{"compound": "TiVO4", "space_group": "P212121", "method": "PBEsol", "total spin moment per formula unit [μB]": 1.00}